Computed values

At the PET-OMat-S (machine-learned potential) level, Sm<sub>2</sub>Rh<sub>6</sub>BC (Fm-3m, cubic) shows a unit-cell volume (40 atoms) of 599.8 Å³ and a volume per atom of 14.99 Å³.
According to r2SCAN meta-GGA, Fe<sub>3</sub>Si<sub>2</sub>O<sub>6</sub>(OH)<sub>3</sub> (P31m, trigonal) has a unit-cell volume of 178.8 Å³ and a number of atoms in the cell of 17.
At the r2SCAN+U level, Ba<sub>2</sub>UPuO<sub>6</sub> (I4/m, tetragonal) shows a cell volume of 342.4 Å³ and a number of formula units Z of 2.
According to GGA-PBE, CaCd<sub>2</sub>Zn<sub>3</sub>O<sub>6</sub> (P3m1, trigonal) has a unit cell volume of 177.7 Å³, a number of formula units Z of 1 and a volume per atom of 14.81 Å³.